At the r²SCAN level, Mg8Ir2Ga intermetallic (C2/m) shows a C44 of 44.4 GPa, a C55 of 12.9 GPa, a C66 of 44.7 GPa, a C15 of -12.6 GPa, a C25 of 8.5 GPa and a C35 of 1.6 GPa. At the r²SCAN level, HfZn2Al5 (C2/m) (remark: elastically unstable) shows a C46 of -11.2 GPa. At the r²SCAN level, ScCu2Zn10 intermetallic (Fmmm) shows a C11 of 150 GPa, a C12 of 71.3 GPa, a C13 of 79.8 GPa, a C22 of 170 GPa, a C23 of 80.8 GPa and a C33 of 162 GPa. At the r²SCAN level, NiCaGeSi2 (I4mm) shows a C11 of 151 GPa, a C12 of 66.5 GPa, a C13 of 68.3 GPa, a C33 of 178 GPa, a C44 of 61.6 GPa and a C66 of 49.3 GPa. According to r²SCAN, CoLi2GeS4 (Pc) has a C44 of 23.9 GPa, a C55 of 22.2 GPa, a C66 of 16.8 GPa, a C15 of 0.0 GPa, a C25 of -0.2 GPa and a C35 of 0.9 GPa. At the r²SCAN+rVV10 level, InSb2Te (P4/mmm) shows a C11 of 82.5 GPa, a C12 of 58.9 GPa, a C13 of 23.4 GPa, a C33 of 137 GPa, a C44 of 17.5 GPa and a C66 of 48.5 GPa. According to r²SCAN, FeCoP (Pnma) has a C44 of 125 GPa, a C55 of 100 GPa and a C66 of 137 GPa. At the r²SCAN level, SrAgZn intermetallic (Imm2) shows a C11 of 75.4 GPa, a C12 of 26.9 GPa, a C13 of 43.2 GPa, a C22 of 50.8 GPa, a C23 of 23.3 GPa and a C33 of 61.7 GPa. At the r²SCAN level, double perovskite La2LiSbO6 shows a C11 of 204 GPa, a C12 of 60.3 GPa, a C13 of 75.2 GPa, a C22 of 127 GPa, a C23 of 65.4 GPa and a C33 of 167 GPa. At the r²SCAN level, the iridium zinc boride Ir2ZnB2 (I4/mmm) shows a C11 of 390 GPa, a C12 of 158 GPa, a C13 of 189 GPa, a C33 of 371 GPa, a C44 of 158 GPa and a C66 of 110 GPa. At the r²SCAN level, MgGa intermetallic (I41/a) shows a C11 of 91.9 GPa, a C12 of 29.1 GPa, a C13 of 44.8 GPa, a C33 of 96.8 GPa, a C44 of 35.2 GPa and a C66 of 9.9 GPa. At the r²SCAN level, the yttrium ruthenium germanide Y3Ru4Ge13 (Pm-3n) shows a C11 of 212 GPa, a C12 of 73.5 GPa and a C44 of 58.3 GPa. At the r²SCAN level, Ca2RuZn3 intermetallic (R-3m) shows a C11 of 113 GPa, a C12 of 42.7 GPa, a C13 of 62.9 GPa, a C33 of 137 GPa, a C44 of 36.5 GPa and a C14 of 12.9 GPa. At the r²SCAN level, Sc3Zn4In2 intermetallic (C2/m) shows a C44 of 51.0 GPa, a C55 of 46.9 GPa, a C66 of 57.1 GPa, a C15 of 16.6 GPa, a C25 of 3.9 GPa and a C35 of 2.4 GPa. At the r²SCAN level, BeAg2GeO4 (I-4) shows a C16 of 1.6 GPa. According to r²SCAN+U, MgFeP4O12 (C2/c) has a C44 of 71.5 GPa, a C55 of 42.5 GPa, a C66 of 42.0 GPa, a C15 of 5.3 GPa, a C25 of -5.4 GPa and a C35 of -0.1 GPa. At the r²SCAN level, the manganese tantalum sulfide Mn3Ta2S8 (Pbam) shows a C11 of 31.0 GPa, a C12 of 13.7 GPa, a C13 of 9.6 GPa, a C22 of 46.7 GPa, a C23 of 14.9 GPa and a C33 of 148 GPa. At the r²SCAN level, ordered AgIn0.5Al0.5 (Pmm2) shows a C11 of 86.1 GPa, a C12 of 74.7 GPa, a C13 of 63.5 GPa, a C22 of 105 GPa, a C23 of 72.2 GPa and a C33 of 162 GPa. At the r²SCAN level, the copper titanium selenide Cu2TiSe3 (C2/m) shows a C46 of 0.2 GPa. According to r²SCAN, the yttrium magnesium germanide YMgGe (I4/mmm) has a C11 of 136 GPa, a C12 of 55.5 GPa, a C13 of 23.5 GPa, a C33 of 160 GPa, a C44 of 48.7 GPa and a C66 of 79.5 GPa. According to r²SCAN, Sc6Co5Ni (Cmmm) has a C44 of 61.2 GPa, a C55 of 61.3 GPa and a C66 of 71.0 GPa. According to r²SCAN+rVV10, Bi2Sb2Te3 (R-3m) has a C11 of 78.2 GPa, a C12 of 22.4 GPa, a C13 of 24.9 GPa, a C33 of 37.3 GPa, a C44 of 27.3 GPa and a C14 of 15.4 GPa. According to r²SCAN, Sc2IrPtAl4 (Amm2) has a C11 of 160 GPa, a C12 of 112 GPa, a C13 of 78.6 GPa, a C22 of 211 GPa, a C23 of 81.8 GPa and a C33 of 200 GPa. At the r²SCAN level, La4SrON4 (I4/m) shows a C16 of -3.8 GPa.